Computed values

Within r²SCAN+rVV10, Nb2NiTe6 (C2/m) is found to have a formation energy from the elements of -0.41 eV/atom.
NaCu3S3 (R-3, rhombohedral) was studied in r2SCAN, where its formation energy from the elements equals -0.51 eV/atom.
manganosite (MnO) was studied in SCAN, where its formation energy from the elements equals -1.81 eV/atom. Experimentally, it has a formation enthalpy of -385.1 kJ/mol (cubic, 298 K).
Mg3Pd3Zn2 (Immm, orthorhombic) was studied in r2SCAN, where its formation energy from the elements equals -0.57 eV/atom.
NaLiTe (Pnma) was studied in PBE0, where its formation energy from the elements equals -1.15 eV/atom.
Within r²SCAN+rVV10, Na8OBr3Cl3 (R-3m, rhombohedral) is found to have a formation energy from the elements of -1.82 eV/atom.
Li4Co2OF7 (Pc, monoclinic) was studied in r²SCAN+U, where its formation energy from the elements equals -2.62 eV/atom.
Within r2SCAN, Fe5Ni (P4/mmm, tetragonal) (remark: not the ground state) is found to have a formation energy from the elements of 0.01 eV/atom.